First-principles data

When hexagonal PdNi$_3$ (P6$_3$/mmc, No. 194) is calculated with MEAM (force field), the unit cell volume is 96.64 Å³, the number of formula units Z is 2 and the volume per atom is 12.08 Å³.